At the r2SCAN with HSE06 band edges level, a F dopant on an O site in xenotime-type ScAsO4 shows a transition level ε(+/-) measured from the VBM of 3.61 eV and a transition level ε(+/-) measured down from the CBM of 2.39 eV.
At the r2SCAN with HSE06 band edges level, a Li dopant on a Zn site in ZnPtF6 [R-3] (remark: further charges may be stable) shows a transition level ε(0/-) measured from the VBM of 1.48 eV and a transition level ε(0/-) measured down from the CBM of 2.88 eV.
At the DD-RSH-CAM level, a H interstitial in TiGeTe6 [C2/m] (remark: further charges may be stable) shows a transition level ε(+/-) measured from the VBM of 0.43 eV and a transition level ε(+/-) measured down from the CBM of 0.10 eV.
According to r2SCAN+rVV10 with HSE06 band edges, a F dopant on a Se site in Sr6SeS5 [C2/m] has a transition level ε(+/0) measured from the VBM of 3.21 eV and a transition level ε(+/0) measured down from the CBM of 0.14 eV.
At the HSE06 level, a H interstitial in Ga3AlP4 [I-42m] shows a transition level ε(+/-) measured from the VBM of 1.31 eV and a transition level ε(+/-) measured down from the CBM of 0.98 eV.
At the HSE06 level, Si on Hf's site next to interstitial O in HfZrO4 [Pc] (an ordered alloy) (remark: some electrons of Si_Hf–O_i(-4) may be the host's own; Si_Hf–O_i(-4) may not be converged) shows a transition level ε(2-/4-) measured from the VBM of 5.27 eV and a transition level ε(2-/4-) measured down from the CBM of 0.32 eV.
According to HSE06, a C dopant on an O site in LaOS [Cmce] (remark: further charges may be stable) has a transition level ε(0/-) measured from the VBM of 0.81 eV, a transition level ε(0/-) measured down from the CBM of 1.69 eV, a transition level ε(-/2-) measured from the VBM of 1.43 eV and a transition level ε(-/2-) measured down from the CBM of 1.07 eV.
According to r2SCAN with HSE06 band edges, a F dopant on an O site in Al2O3 [Pna2_1] (site 4a at 0.02 0.82 0.13) (remark: further charges may be stable) has a transition level ε(+/-) measured from the VBM of 6.58 eV and a transition level ε(+/-) measured down from the CBM of 0.42 eV.
According to HSE06, a N dopant on a S site in AgCu2PS4 [I-42m] has a transition level ε(0/-) measured from the VBM of 0.47 eV and a transition level ε(0/-) measured down from the CBM of 2.06 eV.
At the DD-RSH-CAM level, the Al self-interstitial in wurtzite AlSb shows a transition level ε(+/0) measured from the VBM of 1.68 eV and a transition level ε(+/0) measured down from the CBM of 0.02 eV.
At the r2SCAN+rVV10 with HSE06 band edges level, a H interstitial in MgAl2Se4 [R-3m] shows a transition level ε(+/-) measured from the VBM of 0.92 eV and a transition level ε(+/-) measured down from the CBM of 1.16 eV.
According to DD-RSH-CAM, an Y dopant on a Ca site in aragonite CaCO3 [Pnma] has a transition level ε(+/-) measured from the VBM of 6.29 eV and a transition level ε(+/-) measured down from the CBM of 2.77 eV.
According to HSE06, an As dopant on a S site in HfS3 [P2_1/m] (site 2e at 0.03 0.25 0.83) has a transition level ε(3+/2+) measured from the VBM of 0.31 eV, a transition level ε(3+/2+) measured down from the CBM of 1.67 eV, a transition level ε(2+/+) measured from the VBM of 0.47 eV, a transition level ε(2+/+) measured down from the CBM of 1.51 eV, a transition level ε(+/0) measured from the VBM of 1.12 eV and a transition level ε(+/0) measured down from the CBM of 0.85 eV.
According to HSE06, an Al dopant on a Zn site in Y2ZnS4 [Pnma] has a transition level ε(+/0) measured from the VBM of 3.33 eV and a transition level ε(+/0) measured down from the CBM of 0.06 eV.
At the DD-RSH-CAM level, a K dopant on a Ba site in pseudowollastonite-type BaGeO3 (site 4c at 0.25 0.25 0) (remark: further charges may be stable) shows a transition level ε(0/-) measured from the VBM of 2.72 eV and a transition level ε(0/-) measured down from the CBM of 5.02 eV.
According to HSE06, a Sn dopant on a Bi site in Ag3BiO3 [I4_1] (site 8b at 0.1 0.78 0.63) has a transition level ε(+/-) measured from the VBM of 1.48 eV and a transition level ε(+/-) measured down from the CBM of 1.14 eV.
At the HSE06 level, N on O's site in MgSO4·H2O [C2/c] (site 8f at 0.2 0.48 0.85) (remark: further charges may be stable) shows a transition level ε(0/-) measured from the VBM of 2.50 eV and a transition level ε(0/-) measured down from the CBM of 5.17 eV.
According to r2SCAN+rVV10 with HSE06 band edges, a Ta dopant on a Zn site in cubic ZnTe has a transition level ε(2+/+) measured from the VBM of 0.22 eV, a transition level ε(2+/+) measured down from the CBM of 2.10 eV, a transition level ε(+/0) measured from the VBM of 1.65 eV and a transition level ε(+/0) measured down from the CBM of 0.67 eV.
According to r2SCAN+rVV10 with HSE06 band edges, a Si dopant on a Sb site in SrSb2F12 [P-1] (remark: further charges may be stable) has a transition level ε(0/-) measured from the VBM of 4.11 eV and a transition level ε(0/-) measured down from the CBM of 3.13 eV.
According to HSE06, I on Se's site in β-InSe [P63/mmc] (remark: further charges may be stable) has a transition level ε(+/0) measured from the VBM of 1.18 eV and a transition level ε(+/0) measured down from the CBM of 0.02 eV.
At the r2SCAN+rVV10 with HSE06 band edges level, a Te vacancy in HgCdTeSe [R3m] (remark: further charges may be stable) shows a transition level ε(2+/0) measured from the VBM of 0.08 eV and a transition level ε(2+/0) measured down from the CBM of 0.32 eV.
According to r2SCAN with HSE06 band edges, a Ta vacancy in LiTaO3 [Pnma] has a transition level ε(0/-) measured from the VBM of 1.58 eV, a transition level ε(0/-) measured down from the CBM of 2.66 eV, a transition level ε(-/5-) measured from the VBM of 1.85 eV and a transition level ε(-/5-) measured down from the CBM of 2.39 eV.
At the r2SCAN with HSE06 band edges level, a Co dopant on a Ga site in Na8Ga2O7 [P2_1/c] (site 4e at 0.19 0.72 0.15) shows a transition level ε(+/0) measured from the VBM of 1.84 eV, a transition level ε(+/0) measured down from the CBM of 2.14 eV and a transition level ε(0/-) measured from the VBM of 3.43 eV.
According to r2SCAN+rVV10 with HSE06 band edges, an O vacancy in MgMoTeO6 [P2_12_12] (site 4c at 0.15 0.28 0.57) (remark: further charges may be stable) has a transition level ε(2+/+) measured from the VBM of 2.73 eV, a transition level ε(2+/+) measured down from the CBM of 1.46 eV, a transition level ε(+/2-) measured from the VBM of 3.34 eV and a transition level ε(+/2-) measured down from the CBM of 0.85 eV.